Calculated properties

MgTaO3 (space group Cmcm) by LAK → DOS within ~0.2 eV of E_F 0.132 states/eV per atom